Compound; Symmetry; Case; Theory; Remark; Result
O12RhY6; R-3, no. 148; at 600 K; r²SCAN; -; "frequency below which heat is carried (50%) 66 cm-1; frequency below which heat is carried (90%) 202 cm-1"
C22H28N2O2S2; C2, no. 5; -; r²SCAN+rVV10; -; "field gradient Vzz (O) -18.9 ×10²¹ V/m²; field gradient's asymmetry (O) 0.84; quadrupole coupling size (O) 11.7 MHz; highest NQR line (O) 3.17 MHz; field gradient Vzz (N) -11.9 ×10²¹ V/m²; field gradient's asymmetry (N) 0.08"
Cl5Na2Tl; Cmcm, no. 63; -; HSEsol; without LO-TO splitting; top optical phonon 296 cm-1
Er3CuSnS7; P63; Sn vacancy; HSE; 4f levels left out; "transition level above valence band (-2/-4) 1.89 eV; transition level below conduction band (-2/-4) 0.59 eV"